Te_Si substitutional defect at the Si(001)/C49-TiSi2(010) interface, 0.84·10¹⁴ at./cm² by r²SCAN (remark: the contact is strongly strained; an idealized interface; this method failed its lab check) -> energy of segregation from the silicon interior to the interface -2.36 eV, E_interface − E_bulk(C49-TiSi2) of the dopant -2.86 eV